First-principles data

We ran r²SCAN on Ca4Ga3 (space group R-3m) and found that its hyperbolic bandwidth is 0.00 eV and its average imaginary part of the interband relative permittivity (800–2500 nm) is 35.
We ran HSE on L10 PtPd and found that its computed energy gap is 0.00 eV.
We ran r2SCAN+rVV10 on UHBr2 (space group R3m) and found that its U-site μ_spin magnitude (incl. SOC) is 2.19 Bohr magnetons.
We ran r2SCAN+rVV10 on InNaCs2P2 (space group No. 72) and found that its effective mass of holes in the a direction is 0.56 m_0, its hole mass parallel to the c-axis is 2.0 m_0 and its mh* along b is 3.7 m_0.